DFT (r2SCAN) gives rhombohedral BiYAg2S4 (space group R-3m, #166) a density ρ of 6.10 g/cc, an energy relative to competing phases of 21 meV atom⁻¹ and an E_coh of 3.92 eV/atom.
DFT (r2SCAN) gives tetragonal Zn4HgCl6 (space group P-4m2, #115) a calculated VBM–CBM gap of 0.00 eV.
r²SCAN, of the electrons alone, at long wavelengths gives rhombohedral K2Si3O7 (space group R-3m, #166) a n of 1.643 and a refractive index anisotropy (Δn) of 0.024.
r²SCAN with spin-orbit coupling gives rhombohedral CsSbSe2 (space group R-3m, #166) a spin splitting at the bottom of the conduction band with the r2SCAN meta-GGA of 0.000 meV, a VB-edge spin splitting Δ_v from r2SCAN of 0.000 meV, a Rashba coupling strength α_R at the bottom of the conduction band in r2SCAN of 0.00 eV Å, a Rashba spin-orbit coupling strength at the top of the valence band in r2SCAN of 0.00 eV Å and a valley splitting Δ_v of the valence band edge at the r²SCAN level of 0.000 meV.
r²SCAN+D4 predicts that rhombohedral GeCN2 (space group R-3m, #166) has a magnetic moment per atom of 0.00 μ_B/atom.
PET-MAD-S 1.6+D3(BJ) (machine-learned potential) predicts that a two-dimensional structure of monoclinic SnZrS4 (space group P2/m, #10) (1L) has a cleavage energy of 0.32 J/m2.
DFT (PBEsol) gives rhombohedral Pb2Ni3O2 (space group R-3m, #166) a lowest Γ-point phonon frequency excluding acoustic modes (imaginary reported as negative) of -45.53 cm⁻¹.
GFN1-xTB (tight binding) predicts that monoclinic PbSn2Si5 (space group Cm, #8) has a cell volume per atom of 25.8 Å^3/atom.
r²SCAN+U gives orthorhombic MnNi2O4 (space group Imma, #74) a density ρ of 5.53 g/cc and an energy relative to competing phases of 58 meV atom⁻¹.
r²SCAN+rVV10 predicts that K2PdH5 (space group I4/mmm) has a cell volume per atom of 15.7 Å^3/atom.
hybrid DFT (HSE06) predicts that monoclinic LaSeBr (space group P2_1/c, #14) has a calculated smallest direct band-gap energy E_g,dir of 3.25 eV.
DFT (PBEsol) predicts that HgBe2S3 (space group P3m1) has a calculated VBM–CBM gap of 1.11 eV.